At the r2SCAN+rVV10 with HSE06 band edges level, P2/c ScTaO4(010) on C2/m ZnV2O6(001) shows a valence offset (film less substrate) of -0.237 eV and a conduction offset (film less substrate) of 1.97 eV.
According to r2SCAN+rVV10 with HSE06 band edges, ScAl3N4(010) (Cm) [wurtzite (11-20)] covered by AlInN2(010) (Pmc2_1) [wurtzite (10-10)] has a valence offset (film less substrate) of 0.20 eV and a conduction offset (film less substrate) of -2.32 eV.
According to r2SCAN+rVV10 with HSE06 band edges, Fd-3m Ag2MoO4(111) on R-3m Al4C3(0001) has a valence offset (film less substrate) of -2.13 eV and a conduction offset (film less substrate) of -0.78 eV.
At the r2SCAN+rVV10 with HSE06 band edges level, BaHfN2(001) (P4/nmm) covered by PbZrO3(001) (Pbam) shows a valence offset (film less substrate) of -1.07 eV and a conduction offset (film less substrate) of 0.32 eV.
At the r2SCAN+rVV10 with HSE06 band edges level, Ba2ZnN2(001) (I4/mmm) covered by CaCN2(01-12) (R-3m) shows a valence offset (film less substrate) of -2.92 eV and a conduction offset (film less substrate) of 0.748 eV.
At the r2SCAN+rVV10 with HSE06 band edges level, CdZnTe2(100) (P-4m2) [zincblende (110)] covered by CaSnO3(100) (Pnma) shows a valence offset (film less substrate) of -2.32 eV and a conduction offset (film less substrate) of 0.36 eV.
According to r2SCAN+rVV10 with HSE06 band edges, LaRhO3(001) (Pnma) covered by Sb2Se3(100) (Pnma) has a valence offset (film less substrate) of 0.289 eV and a conduction offset (film less substrate) of -0.516 eV.
According to r2SCAN+rVV10 with HSE06 band edges, SnSe2(0001) (P-3m1) covered by ThOSe(001) (P4/nmm) has a valence offset (film less substrate) of 0.176 eV and a conduction offset (film less substrate) of 0.218 eV.
At the r2SCAN+rVV10 with HSE06 band edges level, BaTe3(001) (P-42_1m) covered by CaGeN2(001) (I-42d) shows a valence offset (film less substrate) of -0.95 eV and a conduction offset (film less substrate) of 1.68 eV.
According to r2SCAN+rVV10 with HSE06 band edges, SrAgP(10-12) (P6_3/mmc) covered by BaSb2O6(11-20) (P-31m) has a valence offset (film less substrate) of -3.85 eV and a conduction offset (film less substrate) of 0.07 eV.
According to r2SCAN+rVV10 with HSE06 band edges, AlInAs2(100) (P-4m2) [zincblende (110)] covered by RuIn3(101) (P4_2/mnm) has a valence offset (film less substrate) of 0.598 eV and a conduction offset (film less substrate) of -0.241 eV.
According to r2SCAN+rVV10 with HSE06 band edges, Nb2O5(100) (C2/c) covered by BeS(110) (F-43m) has a valence offset (film less substrate) of 2.44 eV and a conduction offset (film less substrate) of 2.41 eV.